DFT results

Task: estimate the r2SCAN, harmonic result for Sr2ScNbO6 (P2_1/c, #14).
Answer: ratio of the lowest phonon gap's upper edge to its lower (1 if there is no gap) by r2SCAN 1.08, zero-point energy by r2SCAN 58.5 meV per atom and vibrational entropy at 298 K by r2SCAN 222 J/(mol K)

Task: estimate the r2SCAN+rVV10 result for TlCuAsSe3 (P2_1/m, #11).
Answer: energy above hull 49 meV/atom, cohesive energy 3.15 eV/atom, states at Fermi level 0.40 per eV per atom, unenhanced Sommerfeld coefficient 5.70 mJ/(mol K²), density 6.69 g/cm³ and formation energy with spin-orbit coupling -0.184 eV/atom

Q: What does DFT (r2SCAN) give for Ba3Cu4As4 (C2/m, #12)?
A: The energy above hull is 22 meV/atom, the cohesive energy is 3.77 eV/atom, the states at Fermi level is 0.16 per eV per atom, the unenhanced Sommerfeld coefficient is 4.1 mJ/(mol K²) and the density is 6.14 g/cm³.

Q: What does PBEsol+DMFT give for VGeP (P4/nmm, #129) (with the lattice vectors of TaGeP)?
A: The electronic heat capacity coefficient γ is 3.960 mJ/(mol K²).

Task: estimate the DFT (r2SCAN) result for LaNiRhSb2 (P4/nmm, #129).
Answer: energy above hull 0.0 meV/atom, cohesive energy 4.67 eV/atom, states at Fermi level 0.38 per eV per atom, unenhanced Sommerfeld coefficient 4.50 mJ/(mol K²), density 8.65 g/cm³ and formation energy with spin-orbit coupling -0.839 eV/atom

Task: estimate the DFT (r2SCAN) result for Sr5Cu2Zn (I4/mcm, #140).
Answer: energy above hull 39 meV/atom, cohesive energy 2.33 eV/atom, states at Fermi level 0.58 per eV per atom, unenhanced Sommerfeld coefficient 11.04 mJ/(mol K²) and density 3.85 g/cm³

Task: estimate the PBEsol+DMFT result for Co2Pt2NiAl (C2/m, #12).
Answer: electronic heat capacity coefficient γ 120.12 mJ/(mol K²)

Q: What does PBEsol+DMFT give for Nb2PtAu (I4/mmm)?
A: The electronic heat capacity coefficient γ is 6.860 mJ/(mol K²).